Simulation summary

MgGaN (P4/nmm), at 300 K
functional: r²SCAN
phonon frequency below which 50% of the heat is carried: 95 cm^-1
phonon frequency below which 90% of the heat is carried: 312 cm^-1

nickel copper gold nitride Ni2CuAuN (P4/mmm)
functional: r²SCAN
unscreened plasma energy of the conduction electrons: 3.63 eV
minimum Drude plasma frequency over polarization directions: 2.48 eV
total solar absorptance of an opaque surface: 50 %
luminous transmittance of a 10 nm thick film: 28 %
spectral width of the hyperbolic regime: 0.00 eV
mean interband ε″ (800–2500 nm): 22

indium telluride In4Te3 (Pnnm)
functional: r2SCAN+rVV10
ρ_calc: 6.22 g cm⁻³
energy above the convex hull of competing phases: -1 meV per atom
atomization energy per atom: 2.96 eV/atom

SiSSe (P21/c), ε_[001] = +2%, uniaxial
functional: PET-OMAD-S+D3(BJ) (machine-learned potential)
E(ε) − E(0): 1.712 meV per atom
axial stress under uniaxial loading (tensile positive): 1.188 GPa